DFT results

Q: What does Boltzmann equation in the hybrid HSE06, with Zn's mass set to 40 give for chalcopyrite zinc germanium dinitride (temperature: 300, mass of: Zn, mass: 40.0)?
A: The proportion of lattice thermal conductivity due to interband phonon tunnelling at 300 K (Boltzmann transport, HSE06, modified mass for one element) is 0.64 %, the relative contribution of four-phonon processes to the scattering of heat-carrying modes at 300 K, from the HSE06 Boltzmann transport equation with the atomic mass of one element modified is 3.0 %, the phonon mean free path at 50% cumulative lattice thermal conductivity at 300 K (BTE, HSE06, one element's mass changed) is 326.0 nm, the lattice thermal conductivity along the a axis at 300 K from the Boltzmann transport equation using HSE06, with the mass of one element altered is 74.08 W/mK, the lattice thermal conductivity along the b axis at 300 K from the Boltzmann transport equation in HSE06 with the atomic mass of one element changed is 74.08 W/mK and the κ_lat,c (300 K, BTE, HSE06, mass substitution on one element) is 88.78 W/mK.

Q: What does Boltzmann equation in the hybrid HSE06, with Sb's mass set to 74.9 give for AlGaSb2 [No. 115] (temperature: 300, grain: 20, mass of: Sb, mass: 74.9)?
A: The proportion of lattice thermal conductivity due to interband phonon tunnelling at 300 K (Boltzmann transport, HSE06, modified mass for one element) is 0.13 %, the relative contribution of four-phonon processes to the scattering of heat-carrying modes at 300 K, from the HSE06 Boltzmann transport equation with the atomic mass of one element modified is 12.3 %, the phonon mean free path at 50% cumulative lattice thermal conductivity at 300 K (BTE, HSE06, one element's mass changed) is 352.2 nm, the lattice thermal conductivity along the a axis at 300 K from the Boltzmann transport equation using HSE06, with the mass of one element altered is 31.88 W/mK, the lattice thermal conductivity along the b axis at 300 K from the Boltzmann transport equation in HSE06 with the atomic mass of one element changed is 31.88 W/mK and the κ_lat,c (300 K, BTE, HSE06, mass substitution on one element) is 28.25 W/mK.

Q: What does Boltzmann equation in the hybrid HSE06, with Be's mass set to 65.4 give for BeZnO2 [No. 122] (temperature: 300, mass of: Be, mass: 65.4)?
A: The proportion of lattice thermal conductivity due to interband phonon tunnelling at 300 K (Boltzmann transport, HSE06, modified mass for one element) is 2.00 %, the relative contribution of four-phonon processes to the scattering of heat-carrying modes at 300 K, from the HSE06 Boltzmann transport equation with the atomic mass of one element modified is 4.0 %, the phonon mean free path at 50% cumulative lattice thermal conductivity at 300 K (BTE, HSE06, one element's mass changed) is 131.8 nm, the lattice thermal conductivity along the a axis at 300 K from the Boltzmann transport equation using HSE06, with the mass of one element altered is 31.01 W/mK, the lattice thermal conductivity along the b axis at 300 K from the Boltzmann transport equation in HSE06 with the atomic mass of one element changed is 31.01 W/mK and the κ_lat,c (300 K, BTE, HSE06, mass substitution on one element) is 25.55 W/mK.